{"compound": "CrCo3Ni", "space_group": "Cm, #8", "method": "MEAM (force field)", "bulk elastic modulus [GPa]": 195}
{"compound": "HgAuTeI", "space_group": "Pmma, #51", "method": "HSE06+D3", "theoretical electronic band gap [eV]": 1.24}
{"compound": "LiBi3S5", "space_group": "C2/m, #12", "method": "r²SCAN+rVV10", "low-frequency dielectric constant": 108.2}
{"compound": "NbWSSe3", "space_group": "P3m1", "method": "HISS", "theoretical electronic band gap [eV]": 0.00}
{"compound": "AlVO(BO3)", "space_group": "Pnma, #62", "method": "r²SCAN+DMFT at 600 K, paramagnetic", "largest instantaneous local magnetic moment along one axis from DMFT [μ_B]": 3.01, "largest long-time local moment (z component, paramagnetic DMFT) [μ_B]": 2.94, "theoretical energy gap of the paramagnetic state from dynamical mean-field theory [eV]": 3.4}
{"compound": "RbCaInCl4", "space_group": "I4mm, #107", "method": "r²SCAN+rVV10", "in-plane (ab) hole effective mass [m₀]": 1.3, "c-axis hole effective mass [m₀]": 15}
{"compound": "wolframite-type indium tantalate", "method": "DD-r²SCANH with spin-orbit coupling", "theoretical electronic band gap [eV]": 6.22}
{"compound": "C12H14O7", "space_group": "P21, #4", "method": "r²SCAN+rVV10", "ΔE_hull [meV per atom]": 261, "cohesive energy [eV/atom]": 4.82, "density ρ [g/cc]": 1.59}
{"compound": "RbBaScSi3O9", "space_group": "P21/c", "system": "P on Si's site, site 4e at 0.37 0.74 0.06, in the growth that favours it most", "method": "r²SCAN with HSE06 band edges", "formation energy in the +1 charge state with the Fermi level at the valence band maximum [eV]": -3.26, "formation energy in the -1 charge state with the Fermi level at the valence band maximum [eV]": 7.18}
{"compound": "ordered CdS0.4Te0.6", "space_group": "Imm2, #44", "method": "r2SCAN", "volume [A^3/atom]": 30.9}
{"compound": "CaPtIn2 (001)", "space_group": "Cmcm, #63", "system": "In termination above CaPt", "method": "r2SCAN", "outward relaxation of surface In atoms relative to the slab center [angstrom]": -0.02}
{"compound": "Ra2ZnP2", "space_group": "Ibam, #72", "method": "r²SCAN+rVV10", "ΔE_hull [meV per atom]": 0.0, "cohesive energy [eV/atom]": 3.41, "density ρ [g/cc]": 6.36, "ΔEf with SOC [eV/atom]": -0.985}